DFT results

When Cu2HgSiS4 in I-42m is calculated with r2SCAN meta-GGA, the volume per atom is 19 Å³/atom.